Computed values

[r²SCAN] MgInSc2Ni [Cmcm]: mean distance from In to its 12 nearest neighbours = 3.164 Å